Simulation summary

We ran PBEsol on tetragonal Cd2Zn3Te5 [I-4m2] and found that its conventional cell volume is 607.0 Å³, its number of formula units Z is 2 and its volume per atom is 30.35 Å³.
When orthorhombic MnFe2PdNi8 [Pmmm] is calculated with MACE-MPA-0 (machine-learned potential), the unit cell volume is 140.2 Å³, the number of formula units Z is 1 and the volume per atom is 11.68 Å³.
We ran PBEsol on orthorhombic Nb3Cr2Mo3 [Immm] and found that its unit cell volume is 242.0 Å³ and its number of formula units Z is 2.
When AlB3N2As2 [Pmm2] is calculated with rev-vdW-DF2, the conventional cell volume (8 atoms) is 114.8 Å³.
We ran r2SCAN+rVV10 on orthorhombic C14H8O3 [P21212] and found that its volume of the unit cell is 467.0 Å³, its number of atoms in the cell is 50 and its volume per atom is 9.340 Å³.
We ran r²SCAN on monoclinic BaW2O7 [P21/c] and found that its unit-cell volume is 549.2 Å³ and its number of atoms in the cell is 40.
When triclinic Nb3S4 [P-1] is calculated with r2SCAN+rVV10, the unit cell volume is 248.6 Å³ and the number of formula units Z is 2.
When tetragonal K5CoPoO2 [P4/mmm] is calculated with r2SCAN+rVV10, the unit-cell volume is 258.9 Å³ and the number of atoms in the cell is 9.